{"formula": "film of YB12 (100) (Fm-3m) on ScRh3 (100) (Pm-3m), fit 2", "xc": "r²SCAN+rVV10", "W_sep [J m-2]": 6.10, "minimum atom–atom distance between film and substrate [Å]": 2.06, "ΔΦ (YB12 relative to ScRh3) [eV]": 0.455}
{"formula": "boron impurity replacing silicon at the interface between β-phase Si3N4 and Si(111)", "case": "1.95×10¹⁴ cm⁻²", "xc": "DFT-r2SCAN", "remark": "another sort of site lies lower; a nearly equal site gives another shift; includes band bending; an idealized interface; this method failed its lab check", "dopant-induced potential step at the Si3N4/Si interface (positive when Si3N4 bands rise relative to Si) [eV]": 0.33}
{"formula": "RhPt2Zn", "sg": "P4/mmm, No. 123", "xc": "PBEsol+DMFT", "largest screened d-shell local moment in the paramagnetic phase [μ_B]": 0.099, "largest unscreened (instantaneous) d-shell local moment [μ_B]": 1.194, "quasiparticle mass enhancement": 1.083}
{"formula": "Zr2TiRu5B2", "sg": "P4/mbm, No. 127", "xc": "DFT-r2SCAN", "mean Bader basin volume V_Bader of Zr [Å3]": 12.3, "mean Bader basin volume V_Bader of Ti [Å3]": 9.2, "mean Bader basin volume V_Bader of Ru [Å3]": 17.1, "mean Bader basin volume V_Bader of B [Å3]": 7.8}
{"formula": "YB4", "sg": "P4/mbm, No. 127", "case": "substitutional Bi impurity at the Y site (Bi_Y), 1/8 substitution", "xc": "DFT-r2SCAN", "density of states within about 0.4 eV of the Fermi energy [states/eV per atom]": 0.106}
{"formula": "InAlS2", "sg": "C2/m", "case": "at 300 K", "xc": "r²SCAN+rVV10", "median heat-carrier speed in the least thermally conductive direction [km/s]": 1.4, "median lifetime of heat-carrying phonons along the direction of lowest thermal conductivity [ps]": 13}
{"formula": "PdAu2Sn2Sb2", "sg": "C2/m, No. 12", "case": "(110) slab, film thickness 7.9 Å", "xc": "DFT-HSE06", "theoretical band-gap energy [eV]": 0.00}
{"formula": "K3La2AsS2", "sg": "R-3m, No. 166", "case": "spin-orbit: if heavy", "xc": "r²SCAN with the coupling to phonons", "linear specific heat coefficient γel (r2SCAN, incl. any SOC correction) [mJ/(mol K²)]": 8.70}
{"formula": "Mg4Pd3", "sg": "R-3", "xc": "DFT-r2SCAN", "average Bader charge of Mg [e]": 1.54, "average Bader charge of Pd [e]": -2.06}
{"formula": "Fe2RhCu", "sg": "P4/mmm, No. 123", "xc": "DFT-r2SCAN", "Fe–Fe nearest-neighbor distance [Å]": 2.60, "distance between the nearest rhodium and copper atoms [Å]": 2.60}
{"formula": "CsK2Mn(PO4)2", "sg": "C2/m", "xc": "r²SCAN+U", "K NQCC (absolute value) [MHz]": 0.488, "highest K NQR frequency [MHz]": 0.252, "Mn-site Vzz [×10²¹ V/m²]": -2.08, "Mn-site field-gradient asymmetry parameter": 0.82, "Mn NQCC (absolute value) [MHz]": 16.6, "highest Mn NQR frequency [MHz]": 4.52}
{"formula": "Ni3Cu13", "sg": "Amm2, No. 38", "case": "(012) slab, without spin polarization", "xc": "DFT-r2SCAN", "γ_surf [J m-2]": 1.81}
{"formula": "GdCu18In9Ga8O36", "sg": "P3m1, No. 156", "xc": "DFT-r2SCAN", "cell volume per atom [Å³/atom]": 12.5}
{"formula": "V4InZnC2", "sg": "P-6m2", "xc": "BEEF-vdW", "theoretical band-gap energy [eV]": 0.00}
{"formula": "LiBGeS4", "sg": "I-4, No. 82", "xc": "WC", "hole conductivity effective mass (directional harmonic mean) [m0]": 0.686}
{"formula": "Rh2Au2Zn3", "sg": "R-3m, No. 166", "xc": "DFT-r2SCAN", "reflectance (λ = 450 nm) [%]": 57, "reflectance (λ = 550 nm) [%]": 58, "reflectance (λ = 633 nm) [%]": 60, "reflectance (λ = 650 nm) [%]": 60}
{"formula": "B13C2", "sg": "R-3m, No. 166", "case": "(10-11) slab, terminated by half a layer of B over C", "xc": "DFT-r2SCAN", "γ_surf [J m-2]": 3.00}
{"formula": "RaMg2Bi2", "sg": "P-3m1", "xc": "r²SCAN+rVV10", "conduction-band effective mass [m0]": 0.07}
{"formula": "MgSnO2", "sg": "I4mm, No. 107", "xc": "r²SCAN+D3(BJ)", "ΔEf [eV per atom]": -2.07}
{"formula": "Dy3SbO3", "sg": "C2/m", "xc": "r²SCAN shifted to the HSE06 gap", "refractive index n at 14° from [100] (λ = 589 nm)": 2.85, "refractive index nb at 589 nm": 3.44, "589 nm refractive index for polarization 42° off the c-axis": 3.18}
{"formula": "beta-TiBr3", "case": "300 K", "xc": "r²SCAN+U+rVV10", "cutoff frequency for 50% of the phonon heat transport in 100 nm grains [1/cm]": 70, "cutoff frequency for 90% of the phonon heat transport in 100 nm grains [1/cm]": 229}
{"formula": "CaNb2F12", "sg": "C2", "xc": "r²SCAN+rVV10 and r²SCAN", "remark": "signs depend on the cell's orientation", "piezoelectric modulus d14 [pC/N]": 11.3, "piezoelectric modulus d16 [pC/N]": 9.2, "piezoelectric modulus d21 [pC/N]": 4.9, "piezoelectric modulus d22 [pC/N]": -4.8, "piezoelectric modulus d23 [pC/N]": -0.5, "piezoelectric modulus d25 [pC/N]": -9.2}
{"formula": "HfTi2Pt4Sb4", "sg": "I-42m, No. 121", "xc": "DFT-r2SCAN", "electronic dielectric constant": 17.2, "ionic contribution to the dielectric constant": 3.47, "refractive index": 4.15, "Δn": 0.094, "reflectivity below the band gap": 0.374, "electronic polarizability [Å³ per formula unit]": 48.6}
{"formula": "CoxGa1−xPt3 (x = 0.5)", "sg": "Pm-3m, No. 221", "case": "configurationally random alloy", "xc": "DFT-r2SCAN", "ΔEf [eV per atom]": -0.28}
{"formula": "crystalline borazine (BNH2)", "case": "under 1.5 GPa pressure", "xc": "PET-MAD-S 1.6+D3(BJ) (machine-learned potential)", "lowest ω_opt(Γ) (< 0 if imaginary) [1/cm]": 60.33}
{"formula": "Y3Fe7Co2", "sg": "R-3m, No. 166", "xc": "DFT-r2SCAN", "K0 [GPa]": 112}
{"formula": "BiTa3S6", "sg": "P-62m, No. 189", "xc": "DFT-r2SCAN", "K0 [GPa]": 79}
{"formula": "WCr2PtC", "sg": "P4/mmm, No. 123", "xc": "DFT-r2SCAN", "magnetization M [μ_B/atom]": 0.00}
{"formula": "C12H12CoS", "sg": "C2, No. 5", "xc": "r²SCAN+rVV10", "electron DOS mass mde [m0]": 6.4, "effective density of states in the conduction band at 300 K [cm^-3]": 4e+20, "energy separation to the next conduction band [eV]": 0.00, "mh* [m0]": 9.0, "hole DOS mass mdh [m0]": 11, "effective DOS Nv (T = 300 K) [cm^-3]": 8.8e+20}
{"formula": "Cs2Pm2PuS6", "sg": "C2/m, No. 12", "xc": "r²SCAN+rVV10 shifted to the HSE06 gap", "remark": "4f levels left out", "theoretical absorption onset relative to the band gap [eV]": 0.34, "direct absorption onset at α = 10 μm⁻¹ [eV]": 3.13, "direct absorption coefficient at 589 nm [per μm]": 0.00, "theoretical maximum power conversion efficiency of a 0.5 μm thick solar cell from direct absorption [%]": 12.4}
{"formula": "YNi2Ga4", "sg": "I4/mmm, No. 139", "xc": "DFT-HSE06", "lowest ω_opt(Γ) (< 0 if imaginary) [1/cm]": 17.89}
{"formula": "graphite (C)", "sg": "P6_3/mmc, No. 194", "case": "+1.2% [11-20]/[0001] shear strain", "xc": "r²SCAN+rVV10", "remark": "doubtful: the differences between the cells may be largely numerical noise or rounding; without LO-TO splitting", "top zone-centre optical mode [1/cm]": 1611, "measured": "unstrained C (graphite, P63/mmc): highest zone-centre phonon = 1588 cm⁻¹ (E2u intralayer mode, IR active, infrared reflectance)"}